SnIr₂Y₂ (Immm) was studied in r²SCAN, where its mean atomic volume equals 21.5 A^3/atom.
Within r²SCAN, a statistically disordered mixed crystal of ZnGe₀.₁₂₅Si₀.₈₇₅P₂ (I4̄2d) is found to have a mean atomic volume of 19.0 A^3/atom.
Within r²SCAN, Sr3Au7Ge4 (Imm2) is found to have a mean atomic volume of 21.2 A^3/atom.
A statistically disordered mixed crystal of Sc₀.₇₅Zr₀.₂₅Au₃ (Pmmn) was studied in r²SCAN, where its mean atomic volume equals 18.0 A^3/atom.